Simulation summary

LDA run on Ba2Zr2Co3O8 (I4/mmm) (remark: another spin order may be lower) finished: magnetic moment = 2.75 μB/formula unit
PBE run on In2V2Be (Cmce, orthorhombic) finished: total spin moment = 0.00 μB/formula unit
r2SCAN+rVV10 run on SnZnSb2 (F-43m, cubic) finished: magnetic moment per formula unit = 0.00 μB
HSE03 run on Bi3FeRh4La2 (P-4m2, tetragonal) (remark: not the ground state) finished: total magnetic moment per formula unit = 2.77 μB
r2SCAN+rVV10 run on Ga2MgSiAs4 (I-42m, tetragonal) finished: magnetic moment = 0.00 μB/formula unit
r2SCAN run on CuSi5P2 (P-4m2, tetragonal) finished: total magnetic moment per formula unit = 0.00 μB
PBEsol run on ZrCo2Sc (Fm-3m, cubic) finished: magnetic moment = 1.02 μB/formula unit
r2SCAN run on Mn3InC (Pm-3m) (remark: the magnetic order is undecided) finished: total spin moment = 0.00 μB per formula unit
LDA (VWN) run on Ni9PdFeMn (P4mm, tetragonal) (remark: another spin order may be lower) finished: net magnetic moment = 11.01 μB per formula unit
HSE06 run on Bi2CuFeAg2O8 (P-4, tetragonal) (remark: another spin order may be lower) finished: total magnetic moment = 3.00 μB per formula unit
r2SCAN+rVV10 run on V2Hg3O8 (P-1, triclinic) finished: total magnetic moment = 0.00 μB/formula unit
r2SCAN run on AgIn2SbTe2 (I-4m2) finished: magnetic moment per formula unit = 0.00 μB
r2SCAN+rVV10 run on (NH4)3CsGe4Br12 (R3) finished: total magnetic moment per formula unit = 0.00 μB
r2SCAN+rVV10 run on L10 FeNi finished: total magnetic moment = 3.50 μB/formula unit
r2SCAN+U run on Fe2VO4 (Cm) (remark: the magnetic order is undecided) finished: magnetic moment = 2.00 μB/formula unit
r2SCAN run on Rb3SbO3 (P213, cubic) finished: net magnetic moment = 0.00 μB/formula unit
r2SCAN+rVV10 run on PuCuTlSe2S (P21/m, monoclinic) finished: total magnetic moment = 0.00 μB per formula unit
r2SCAN run on V2CuO5 (Pnma, orthorhombic) finished: total spin moment per formula unit = 0.00 μB
r2SCAN run on Sr2Mg2Ni15 (R-3m) finished: magnetic moment = 6.85 μB per formula unit
r2SCAN run on LuFe2B2 (I4/mmm) finished: magnetic moment per formula unit = 3.32 μB
r2SCAN run on Fe2Pd4Pt (Immm) finished: magnetic moment = 0.00 μB per formula unit
PBEsol run on In3Co2Mn (P4/mmm, tetragonal) (remark: another spin order may be lower) finished: magnetic moment = 2.50 μB per formula unit
r2SCAN+rVV10 run on In2Ba3O5Cl2 (I4/mmm, tetragonal) finished: magnetic moment = 0.00 μB per formula unit
r2SCAN run on BiY4Te3 (Pm-3m, cubic) finished: total magnetic moment = 0.00 μB/formula unit